chalcopyrite AgGaSe$_2$ (I-42d, no. 122); r2SCAN+rVV10; bulk modulus B$_0$: 60 GPa [lab value: bulk modulus 59.8 GPa (chalcopyrite)]
Nb$_2$NiSe$_4$S$_2$ (C2/m, no. 12); r2SCAN+rVV10; bulk modulus B$_0$: 42 GPa
Bi$_5$O$_2$S$_5$ (C2/m, no. 12); r2SCAN; bulk modulus B$_0$: 45 GPa
BaBS$_3$ (P2$_1$/c, no. 14); r2SCAN+rVV10; bulk modulus B$_0$: 30 GPa
Zr3GeO8 (P-43m); PBEsol; bulk modulus B$_0$: 233 GPa
MgIn2S4 (Imma); optB86b-vdW; bulk modulus B$_0$: 70 GPa
Li$_4$Ta$_3$NbO$_{12}$ (R3, no. 146); r2SCAN; bulk modulus B$_0$: 129 GPa
Zr$_3$TiAl$_8$ (R3m, no. 160); r2SCAN; bulk modulus B$_0$: 121 GPa
MnSiO$_3$ clinopyroxene; vdW-DF-cx; bulk modulus B$_0$: 84 GPa [lab value: bulk modulus 102 GPa (clinopyroxene P21/c)]
AgIrO$_4$ (P-1, no. 2); r2SCAN; bulk modulus B$_0$: 93 GPa
IrSbTe (Pmn2$_1$, no. 31); MACE-MPA-0 (machine-learned potential); bulk modulus B$_0$: 123 GPa
fluorite CdF$_2$ (Fm-3m, no. 225); LDA; bulk modulus B$_0$: 129 GPa [lab value: bulk modulus 105.4 GPa (adiabatic)]
TiMoAuAl (Pmmm); r2SCAN; bulk modulus B$_0$: 179 GPa
AgZn$_3$Al$_4$ (C2/m, no. 12); r2SCAN; bulk modulus B$_0$: 91 GPa
Pt$_6$CdAl (P4/mmm, no. 123); r2SCAN; bulk modulus B$_0$: 227 GPa
Sc$_2$TiO$_5$ (Cmc2$_1$, no. 36); r2SCAN; bulk modulus B$_0$: 173 GPa
CrPt$_2$ (Immm, no. 71); SevenNet-0 (machine-learned potential) (remark: not the ground state; doubtful: it relaxed to a cell whose proportions differ from the given one's by over 8%); bulk modulus B$_0$: 230 GPa
SrPdIn$_2$Ge (I4mm, no. 107); r2SCAN; bulk modulus B$_0$: 66 GPa
SbAsS$_3$ (Pnma, no. 62); r2SCAN+rVV10; bulk modulus B$_0$: 27 GPa
Rb$_3$Ti$_3$P$_7$S$_{25}$ (P6$_3$, no. 173); r2SCAN+rVV10; bulk modulus B$_0$: 16 GPa
La$_2$Si$_2$As$_2$P$_3$H (P2$_1$, no. 4); r2SCAN; bulk modulus B$_0$: 63 GPa
WMoSi4 (P4/mmm); r2SCAN; bulk modulus B$_0$: 227 GPa
V$_4$O$_3$F$_9$ (P1, no. 1); r2SCAN+U; bulk modulus B$_0$: 30 GPa
Ba$_2$Sr$_2$Au$_3$ (Cmcm, no. 63); r2SCAN; bulk modulus B$_0$: 26 GPa